Simulation summary

r2SCAN+rVV10 gives Fe2 O5 Te1 (P21, no. 4) a unit cell volume of 194.1 Å³ and a number of atoms in the cell of 16.